First-principles data

We ran DFT-r2SCAN on the (10-13) surface of Li4SrIn4Ge4 (P-3m1) and found that its surface energy is 0.6 J/m2.

We ran DFT-r2SCAN on the (101) face of Li₂CaSiO₄ (No. 121) and found that its surface energy is 1.2 J/m2.

When the (112̄3) face of Ca₃As₂O₆ (No. 148) is calculated with DFT-r2SCAN, the surface energy is 0.5 J/m2.

When the (100) face of LaAu (No. 62) (La-terminated, with Au beneath) is calculated with DFT-r2SCAN, the surface energy is 1.0 J/m2.

We ran DFT-r2SCAN on the (111) face of Ca₄ZrN₄ (No. 2) and found that its surface energy is 1.2 J/m2.

We ran DFT-r2SCAN on the (213̄1) face of Ba₃Pt₄Au₁₁ (No. 189) and found that its surface energy is 1.0 J/m2.

We ran DFT-r2SCAN on the (211) face of DyFe₄Al₈ (No. 139) and found that its surface energy is 1.9 J/m2.

When the (001) face of CaMgGe (No. 62) (16.6 Å slab) is calculated with WC (remark: doubtful: it includes the strain energy of another functional's geometry), the surface energy is 0.9 J/m2.

When the (11-20) surface of Cd4S3Te (R3m) (8.5 Å film) is calculated with DFT-HSE06, the surface energy is 0.3 J/m2.

When the (131) face of ordered W₀.₅Mo₀.₅ (No. 65) is calculated with DFT-r2SCAN, the surface energy is 3.4 J/m2.

When the (101̄1) face of Ti₂B₂C (No. 194) is calculated with DFT-PBEsol, the surface energy is 3.6 J/m2.

We ran HISS on the (110) surface of Zr8C3N2 (C2/m) (5.6 Å film) (remark: doubtful: it includes the strain energy of another functional's geometry) and found that its surface energy is 2.3 J/m2.